Calculations on rutile GeO2 (space group P42/mnm) with r²SCAN yield a Fröhlich coupling α of the electrons of 1.13, a binding of the electrons' large polaron of 98.9 meV, a mass of the electrons' large polaron of 0.328 mₑ, a Fröhlich coupling α of the holes of 2.52, a binding of the holes' large polaron of 226.4 meV and a mass of the holes' large polaron of 2.280 mₑ.

With r²SCAN, we obtain for hexagonal ErInO<sub>3</sub> a Fröhlich coupling α of the electrons of 1.50, a binding of the electrons' large polaron of 98.4 meV, a mass of the electrons' large polaron of 0.496 mₑ, a mean energy of the longitudinal polar phonons of 64 meV, an electronic permittivity behind the polarons of 4.07 and a static permittivity behind the polarons of 12.7.